DFT results

When Cl6MgSnSr (P42nm) is calculated with r2SCAN+rVV10, the unit-cell volume (Z = 2) is 508.9 Å³.
We ran r2SCAN meta-GGA on PtRh2Sc3 (P4/mmm) and found that its unit-cell volume (6 atoms) is 101.7 Å³.